{"compound": "TiS2I2", "system": "2D form", "method": "HSE06 hybrid DFT", "ionization potential [eV]": 6.44}
{"compound": "InGeTe3 (0001) surface", "space_group": "R-3, #148", "system": "terminated by 3 Te, with Ge beneath, from the bulk band edges", "method": "r²SCAN+rVV10", "surface ionization energy [eV]": 5.48}
{"compound": "Sr3CoIrO6 (10-11) surface", "space_group": "R-3c, #167", "system": "O-terminated, with SrCo beneath, from the bulk band edges", "method": "HSE06 hybrid DFT", "surface ionization energy [eV]": 4.12}
{"compound": "MgSiTeO6 (10-12) surface", "space_group": "P-31c, #163", "system": "terminated by 2 O, with O beneath, from the bulk band edges", "method": "r2SCAN meta-GGA", "surface ionization energy [eV]": 8.48}
{"compound": "TaMo3ReS10", "space_group": "Cm", "system": "sheet, 2 layers", "method": "HSE12s", "remark": "doubtful", "surface ionization energy [eV]": 5.51}
{"compound": "DyMoO4Cl (100) surface", "space_group": "C2/m, #12", "system": "O-terminated, with Cl and Mo beneath, from the bulk band edges", "method": "r2SCAN meta-GGA", "remark": "4f levels left out", "surface ionization energy [eV]": 9.08}
{"compound": "Ag2BeSiS4", "space_group": "I-4", "system": "(112) surface, ending in half a plane of S over 2 S and Ag2BeSi, from the bulk band edges", "method": "r2SCAN meta-GGA", "surface ionization energy [eV]": 6.56}
{"compound": "YAsP4 (010) surface", "space_group": "P21/m, #11", "system": "P-terminated, with P and P beneath, from the bulk band edges", "method": "HSE06 hybrid DFT", "surface ionization energy [eV]": 5.90}
{"compound": "Cu2(PO4)F (001) surface", "space_group": "C2/c, #15", "system": "terminated by a half-occupied layer of Cu, with OF, 2 O, Cu, O, P, P, O, Cu, 2 O, OF, 2 Cu and OF beneath, from the bulk band edges", "method": "r2SCAN meta-GGA", "surface ionization energy [eV]": 7.02}
{"compound": "Cu2InAlS4", "space_group": "I-4", "system": "(101) surface, ending in S over Al, from the bulk band edges", "method": "HSE06 hybrid DFT", "surface ionization energy [eV]": 6.22}
{"compound": "CuMnCrO4 (011) surface", "space_group": "Imma, #74", "system": "terminated by a half-occupied layer of Mn, with Cu beneath, from the bulk band edges", "method": "HSE06 hybrid DFT", "surface ionization energy [eV]": 3.52}
{"compound": "Ba2ZnF6 (311) surface", "space_group": "Cmce, #64", "system": "terminated by a half-occupied layer of F, with 2 F and 2 F beneath, from the bulk band edges", "method": "r2SCAN meta-GGA", "surface ionization energy [eV]": 7.36}